Simulation summary

Calculations on the barium oxide Ba4O3 [Pm-3m] with optB86b-vdW yield a cell volume of 169.9 Å³ and a number of formula units Z of 1. With MACE-MPA-0 (machine-learned potential), we obtain for SrMgPt6O8 [Pm-3] a unit cell volume of 199.3 Å³, a number of formula units Z of 1 and a volume per atom of 12.45 Å³. Calculations on BaCaNCl [R3m] with PET-MAD-S 1.6+D3(BJ) (machine-learned potential) yield a unit-cell volume (hexagonal axes) of 271.6 Å³ and a number of atoms in the cell of 12. With DFT-PBEsol, we obtain for Hg5SeTe4 [I-4] a conventional cell volume of 665.5 Å³ and a number of formula units Z of 2. With DFT-r2SCAN, we obtain for ScZrSi3Cl [Cmcm] a unit-cell volume (24 atoms) of 429.1 Å³. With SevenNet-l3i5+D3(BJ) (machine-learned potential), we obtain for cubic cesium cadmium chloride [Pm-3m] a cell volume V (5 atoms) of 146.3 Å³. Calculations on the cadmium zinc antimonide CdZnSb4 [F222] with PET-OMat-S (machine-learned potential) yield a volume of the conventional unit cell (24 atoms) of 737.3 Å³ and a volume per atom of 30.72 Å³. With optB88-vdW, we obtain for the barium silver antimonide Ba2AgSb [Fm-3m] a cell volume (16 atoms) of 591.1 Å³.